- Cr<sub>2</sub>O<sub>4</sub>Ti [I4<sub>1</sub>/amd], 600 K: r2SCAN+U v<sub>median</sub> of heat carriers along the axis of largest κ 2.7 km s⁻¹, median relaxation time τ of the heat carriers in the direction of maximum thermal conductivity 1.8 ps
- HfMgN<sub>2</sub> [Pnma], 300 K: r2SCAN meta-GGA median speed of the phonons responsible for heat conduction along the hardest heat-flow direction 2.5 km s⁻¹, median lifetime of phonons carrying heat along the worst-conducting direction 76 ps
- KZnAs [P63/mmc], at 300 K: r2SCAN+rVV10 v<sub>median</sub> of heat carriers along the axis of largest κ 2.2 km s⁻¹, median relaxation time τ of the heat carriers in the direction of maximum thermal conductivity 9.2 ps
- FO<sub>10</sub>Rb<sub>2</sub>ScSi<sub>4</sub> [I4/m], 300 K: r2SCAN meta-GGA median group velocity v<sub>g</sub> of the heat carriers 2.2 km s⁻¹
- Se<sub>3</sub>Th [P2<sub>1</sub>/m], 300 K: r2SCAN+rVV10 v<sub>median</sub> of heat carriers along the axis of largest κ 1.3 km s⁻¹, median relaxation time τ of the heat carriers in the direction of maximum thermal conductivity 20 ps
- GeSb [C2/m], at 300 K: r2SCAN+rVV10 v<sub>median</sub> of heat carriers along the axis of largest κ 1.5 km s⁻¹, median relaxation time τ of the heat carriers in the direction of maximum thermal conductivity 33 ps
- F<sub>6</sub>GaInV [P312], 300 K: r2SCAN+U v<sub>median</sub> of heat carriers along the axis of largest κ 1.3 km s⁻¹, median relaxation time τ of the heat carriers in the direction of maximum thermal conductivity 1.2 ps
- Ca<sub>2</sub>ClN [R-3m], 600 K: r2SCAN meta-GGA v<sub>median</sub> of heat carriers along the axis of largest κ 2.4 km s⁻¹, median relaxation time τ of the heat carriers in the direction of maximum thermal conductivity 1.7 ps